Simulation summary

Within r2SCAN, ordered BaIn1.5Ga2Al0.5 (space group P-4m2) is found to have a number of 5p electrons per barium atom in filled states of 5.9, a barium 5p band centre (filled states only, Fermi level at zero) of -13.99 eV, a number of 5s electrons per indium atom in filled states of 1.1, an indium 5s band centre (filled states only, Fermi level at zero) of -6.02 eV, a number of 5p electrons per indium atom in filled states of 2.2 and an indium 5p band centre (filled states only, Fermi level at zero) of -3.27 eV.
WTa2Pt (space group P4/mmm) was studied in PET-OMAD-S (machine-learned potential), where its heat of formation equals -0.28 eV/atom.